Simulation summary

formula, space group, functional, calculated bandgap [eV]
spinel Ga2O4Zn, Fd-3m, DFT-HSE06, 4.40